Calculated properties

alpha-As2Te3 (401) (C2/m) by r²SCAN+D4 → γ_surf 0.19 J m-2